{"compound": "Al4As3P", "space_group": "P-43m", "method": "LDA", "unit cell volume (8 atoms) [Å³]": 173.7, "volume per atom [Å³]": 21.71}